{"compound": "vacancy-ordered double perovskite Rb2PdCl6", "method": "r2SCAN+rVV10", "unit cell volume (36 atoms) [Å³]": 939.2}